crystal  space group  case  functional  result
monoclinic Sn₄Ni₃  C2/m  -  rVV10  elastic constant C33 150 GPa; elastic constant C44 55.0 GPa; elastic constant C66 41.6 GPa
tetragonal IrRuBaB₂  I4̄m2  -  DFT-r2SCAN  field gradient Vzz (Ba) -24.8 ×10²¹ V/m²; field gradient's asymmetry (Ba) 0.00; quadrupole coupling size (Ba) 141 MHz; highest NQR line (Ba) 70.7 MHz; field gradient Vzz (Ru) 14.2 ×10²¹ V/m²; field gradient's asymmetry (Ru) 0.00
Bi₂Cs₃Br₉ perovskite  -  H interstitial (Hᵢ)  DFT-HSE06  transition level above valence band (+1/-1) 1.88 eV; transition level below conduction band (+1/-1) 1.25 eV
NiPt₂W  -  slab cut parallel to the (100) plane, ~10 Å slab cut parallel to the {110} planes of the tetragonal parent structure  DFT-PBEsol  lattice constant a 3.789 Å; lattice constant b 7.739 Å; mean distance to the nearest neighbour 2.597 Å; height between the outermost atoms 7.603 Å